Simulation summary

Sr3Au4Al2 in C2/m, No. 12 was studied in PET-OMAD-S (machine-learned potential), where its formation energy equals -0.66 eV per atom.
A randomly mixed alloy of Sc0.75Ca0.25Cu2Si2 in I4/mmm, No. 139 was studied in r2SCAN, where its formation energy equals -0.50 eV per atom.
Within r2SCAN, RbEr2Cu3Se5 in Cmcm, No. 63 is found to have a formation energy of -1.31 eV per atom.
AgAu2Sn6 in C2/m, No. 12 was studied in r2SCAN, where its formation energy equals 0.02 eV per atom.